DFT results

r2SCAN meta-GGA run on Ni7Pt (R-3m) finished: volume of the conventional unit cell (hexagonal axes, 48 atoms) = 548.2 Å³
PBE+U run on orthorhombic Gd2PtNiP2 (Pmc2_1, orthorhombic) finished: volume of the conventional unit cell = 223.6 Å³, number of atoms in the cell = 12
MACE-MPA-0 (machine-learned potential) run on hexagonal SrPt2Al9 (P6/mmm, hexagonal) finished: volume of the conventional unit cell = 232.1 Å³, number of formula units Z = 1
r2SCAN meta-GGA run on tetragonal Ca4ZnO5 (I4, tetragonal) finished: volume of the conventional unit cell = 260.4 Å³, number of atoms in the cell = 20
DFT (PBEsol) run on tetragonal C3Si (P-4m2, tetragonal) finished: volume of the conventional unit cell = 31.72 Å³, number of atoms in the cell = 4, volume per atom = 7.929 Å³
SevenNet-l3i5 (machine-learned potential) run on KLi2Sb (Fm-3m) finished: volume of the conventional unit cell = 386.4 Å³, number of formula units Z = 4
DFT (PBEsol) run on orthorhombic ordered TiGa0.5Al1.5 (Cmmm, orthorhombic) finished: volume of the conventional unit cell (12 atoms) = 185.0 Å³, volume per atom = 15.42 Å³
DFT (PBEsol) run on Mg3ZnO4 (Pm-3m) finished: volume of the conventional unit cell = 76.38 Å³, number of atoms in the cell = 8
r2SCAN meta-GGA run on monoclinic Pd3Sn2Ge (P2_1/m, monoclinic) finished: volume of the conventional unit cell = 220.8 Å³, number of atoms in the cell = 12
r²SCAN+D3(BJ) run on triclinic HfNbSeSTe2 (P1, triclinic) finished: volume of the conventional unit cell (Z = 2) = 306.2 Å³, volume per atom = 25.52 Å³
SevenNet-l3i5 (machine-learned potential) run on tetragonal Hf3Fe2Ni (I4/mmm, tetragonal) finished: volume of the conventional unit cell = 375.9 Å³, number of formula units Z = 4
SevenNet-0 (machine-learned potential) run on hcp tantalum metal (P6_3/mmc, hexagonal) finished: volume of the conventional unit cell (2 atoms) = 37.59 Å³
DFT (PBEsol) run on triclinic Cu2ZnSnSSe3 (P1, triclinic) finished: volume of the conventional unit cell (Z = 1) = 175.0 Å³
PET-MAD-S 1.6 (machine-learned potential) run on PdGa2 (I4/mcm) finished: volume of the conventional unit cell = 193.8 Å³, number of formula units Z = 4
TM run on orthorhombic tungsten tetraboride (Immm, orthorhombic) finished: volume of the conventional unit cell = 84.45 Å³, number of atoms in the cell = 10
EAM (force field) run on Ti2Co7 (Fmmm) finished: volume of the conventional unit cell = 452.4 Å³, number of formula units Z = 4